r²SCAN predicts that Sm3NiAlS7 (P63, hexagonal) has a net moment without 4f moments of 0.00 μB per formula unit. r2SCAN+rVV10 gives P4/nmm LaOF (100)/P2/c MgWO4 (110) a work of separation of 0.92 J/m², a shortest distance across of 1.92 Å and an interface dipole of -2.60 eV. r²SCAN predicts that ScHf5N3 (C2/m, monoclinic) has an elastic constant (C11) of 358 GPa, an elastic constant (C12) of 105 GPa, an elastic constant (C13) of 96.6 GPa, an elastic constant (C22) of 377 GPa, an elastic constant (C23) of 104 GPa and an elastic constant (C33) of 372 GPa. r²SCAN predicts that Mn3Fe (Pm-3n, cubic) has a formation energy of 0.1 eV per atom. rev-vdW-DF2 predicts that a lead atom occupying a germanium lattice site in La10Ge3As3 (P-62m, hexagonal) (site fraction 1/6) (remark: doubtful: it includes the strain energy of another functional's geometry) has a substitution energy of 0.6 eV. r²SCAN predicts that Cu2InAlSe2S2 (P1, triclinic) (at 300 kelvin) has a median free path (heat carriers) of 140 nm, a median speed (heat carriers) of 2.4 km/s and a median lifetime (heat carriers) of 52 ps. r2SCAN with HSE06 band edges gives a carbon atom occupying an oxygen lattice site in Ag6Mo10O33 (P-1, triclinic) (Wyck. 2i, x/a = 0.19, y/b = 0.18, z/c = 0.52) a zero phonon line (hole capture at charge +1) of 1.63 eV, a relaxation energy (hole capture at charge +1) of 0.76 eV, a mean phonon energy (hole capture at charge +1) of 80 meV, a classical barrier to nonradiative capture (hole capture at charge +1) of 0.25 eV, an emission peak if radiative (hole capture at charge +1) of 0.87 eV and an emission width at 300 K (hole capture at charge +1) of 0.61 eV. r2SCAN with HSE06 band edges gives Li on Zn's site in LiNbO3-type ZnTiO3 (R3c) a unpaired electrons (charge +2) of 1, a unpaired electrons (charge +1) of 0.00 and a unpaired electrons (charge -1) of 0.00. r²SCAN predicts that Cr5MnSi2 (P-4m2, tetragonal) has a permittivity at 633 nm (ε1) of 2.3 and a permittivity at 633 nm (ε2) of 34. DFT-LDA predicts that an antimony atom occupying an aluminum lattice site (site 1 of 3) in TiAl2 (Cmmm, orthorhombic) (site fraction 1/24) has a density of states within about 0.4 eV of the Fermi level of 0.485 states/eV per atom. r²SCAN gives a neutral titanium vacancy defect in MgLu2TiO6 (P21/c, monoclinic) (simulation box of 40 atoms) a net spin moment of the cell of 4 μB and a largest spin moment on one atom of 0.664 μB. PBEsol+DMFT predicts that MgMnCoPt (F-43m, cubic) (using the MgMnRhPt cell parameters) has a largest lasting moment of a d shell in the paramagnet of 3.788 μB and a largest instantaneous moment of a d shell of 3.900 μB. r2SCAN+U predicts that CeCr2VO6 (R3) has a magnetic moment of 0.3 μB per atom. r²SCAN gives Sc6C2AsS3 (C2/m, monoclinic) a mean Bader basin volume (Sc) of 10.2 Å³, a mean Bader basin volume (C) of 19.1 Å³, a mean Bader basin volume (As) of 26.2 Å³ and a mean Bader basin volume (S) of 24.6 Å³. r2SCAN+rVV10 gives C12H20CuN10O6 (P-1, triclinic) an electrons per atom (filled shells, Cu 3d) of 9.3, a band centre from the valence band top (filled shells, Cu 3d) of -2.15 eV, an electrons per atom (filled shells, C 2p) of 2.7, a band centre from the valence band top (filled shells, C 2p) of -5.22 eV, an electrons per atom (filled shells, O 2p) of 4.5 and a band centre from the valence band top (filled shells, O 2p) of -3.25 eV. r²SCAN predicts that Cr3Fe (Cmcm, orthorhombic) (ε_biax = -1.6% in the (001) plane) has a longest distance from Fe to its first shell of neighbours of 2.830 Å and a strain normal to the (001) plane of -1.613 %. r²SCAN predicts that V12MoAl3 (Pmmm, orthorhombic) has a states at the Fermi level per eV per atom of its element (V 3d) of 1.34, a states at the Fermi level per eV per atom of its element (Mo 4d) of 0.30 and a states at the Fermi level per eV per atom of its element (Al 3p) of 0.22. r²SCAN predicts that Nd3ThN4 (Cmmm, orthorhombic) has a shear modulus of 99 GPa and a Young's modulus of 245 GPa. r²SCAN predicts that MgPd3Ag2 (Cmmm, orthorhombic) has a resistivity times mean free path along worst axis of 17.1 ×10⁻¹⁶ Ω m². r²SCAN predicts that Co2NiGa4 (I4/mmm, tetragonal) has an elastic constant (C11) of 211 GPa, an elastic constant (C12) of 134 GPa, an elastic constant (C13) of 121 GPa, an elastic constant (C33) of 209 GPa, an elastic constant (C44) of 99.3 GPa and an elastic constant (C66) of 103 GPa. r2SCAN+rVV10 predicts that NdY2In3Se6 (C2/m, monoclinic) (remark: 4f levels left out) has an energy above hull of 59 meV/atom and a density of 5.51 g/cm³. r2SCAN+rVV10 with HSE06 band edges gives a samarium atom occupying a barium lattice site in laurionite-type barium hydroxide iodide a unpaired electrons outside 4f shells (charge +1) of 0.00, a unpaired electrons outside 4f shells (charge 0) of 1 and a unpaired electrons outside 4f shells (charge -1) of 0.00. HSE gives Li on Be's site next to interstitial H in wurtzite BeO (P63mc) a binding energy (positive if they attract) (Fermi level at the valence band's top) of 0.31 eV, a binding energy (positive if they attract) (Fermi level at mid-gap) of 1.16 eV, a binding energy (positive if they attract) (Fermi level at the conduction band's bottom) of -0.44 eV and a binding energy (positive if they attract) (between neutral defects) of 6.52 eV. HSE06 with spin-orbit coupling where it matters, over all directions predicts that ordered Ga0.5Al0.5Sb (P-4m2, tetragonal) has an electron effective mass of 0.15 electron masses.